Calculated properties

Q: What does DFT-HSE06 give for Na2HPO3·5H2O (Pmn21)?
A: The computed lowest direct bandgap is 7.23 eV and the computed E_gap with SO coupling is 7.18 eV.